orthorhombic V6WFe in Amm2 by DFT-r2SCAN → calculated density 8.53 g/cc
tetragonal Fe3P in I-4 by DFT-r2SCAN → product of resistivity and electron mean free path along the least favourable axis 33.3 ×10⁻¹⁶ Ω m², current spin polarization 65 %
tetragonal V2NiRh5 in I4/mmm by DFT-r2SCAN → product of resistivity and electron mean free path along the least favourable axis 11.5 ×10⁻¹⁶ Ω m², current spin polarization -16 %
triclinic C8H8N2S in P-1 by DFT-HSE06 → calculated electronic band gap 2.95 eV